Computed values

We ran r2SCAN+U+rVV10 on rhombohedral K2MnSnI6 (R-3, No. 148) and found that its field gradient Vzz (K) is 0.89 ×10²¹ V/m², its field gradient's asymmetry (K) is 0.00, its quadrupole coupling size (K) is 1.30 MHz, its highest NQR line (K) is 0.652 MHz, its field gradient Vzz (Mn) is 0.32 ×10²¹ V/m² and its field gradient's asymmetry (Mn) is 0.01.

When LiCuO2 (R-3m) is calculated with HSE06, the largest atomic moment is 1.08 μB, the magnetisation is 0.00 T and the lead of parallel spins over the best other order is -5 meV per magnetic atom.

When a missing Se atom in cubic ordered ZnTe0.125Se0.875 (F-43m, No. 216) (24g (0.5, 0.25, 0.25), in the defect's most favourable growth limit) is calculated with r2SCAN with HSE06 band edges (remark: further charges may be stable), the formation energy with Fermi level at valence band top (charge +2) is -0.25 eV, the formation energy with Fermi level at valence band top (charge +1) is 1.29 eV and the formation energy with Fermi level at valence band top (charge 0) is 1.92 eV.

We ran r²SCAN on TiTa2Mn3 (P4/mmm) and found that its volume is 14 Å³/atom.